| crystal | symmetry | method | result |
|---|---|---|---|
| Ag1 Bi1 Ca1 | P63mc | LDA | unit cell volume (6 atoms) 148.2 Å³ |
| Fe6SnGe | P4/mmm | r2SCAN+rVV10 | unit cell volume 104.0 Å³; number of formula units Z 1 |
| Br4 Cl2 Cs1 Rb1 | Pmn21 | r2SCAN+rVV10 | unit cell volume 538.1 Å³; number of formula units Z 2; volume per atom 33.63 Å³ |
| BaLuCu2Ge2 | P-3m1 | LDA | unit cell volume (Z = 1) 121.6 Å³; volume per atom 20.27 Å³ |